## ZrMo2O8 (space group C2/c), -2.4% uniaxial strain along [010]
r2SCAN results
longest center-to-vertex distance in the Mo coordination polyhedron: 2.063 Å
average strain perpendicular to the loading direction: 0.646 %